First-principles data

## Ba3SnTe4 (space group P4/mmm)
r²SCAN+rVV10 shifted to the HSE06 gap results
calculated absorption onset energy minus bandgap: 0.01 eV
photon energy hν at the 10 per micron onset of direct absorption: 1.70 eV
α_direct at λ = 589 nm: 38 per μm
ideal solar conversion efficiency of a 0.5 micron thick PV cell without phonon-assisted absorption: 32.3 %

## CsRbPb2As2 (space group P3m1, no. 156)
r²SCAN shifted to the HSE06 gap + spin-orbit coupling results
calculated absorption onset energy minus bandgap: 0.07 eV
photon energy hν at the 10 per micron onset of direct absorption: 1.51 eV
α_direct at λ = 589 nm: 22 per μm
ideal solar conversion efficiency of a 0.5 micron thick PV cell without phonon-assisted absorption: 12.1 %

## Al3BC (space group P63/mmc, no. 194)
r²SCAN shifted to the HSE06 gap results
calculated absorption onset energy minus bandgap: 1.65 eV
photon energy hν at the 10 per micron onset of direct absorption: 2.75 eV
α_direct at λ = 589 nm: 0.00 per μm
ideal solar conversion efficiency of a 0.5 micron thick PV cell without phonon-assisted absorption: 3.3 %

## C19H15N3O2 (space group P-1, no. 2)
r²SCAN+rVV10 shifted to the HSE06 gap results
calculated absorption onset energy minus bandgap: 0.06 eV
photon energy hν at the 10 per micron onset of direct absorption: 2.71 eV
α_direct at λ = 589 nm: 0.00 per μm
ideal solar conversion efficiency of a 0.5 micron thick PV cell without phonon-assisted absorption: 6.9 %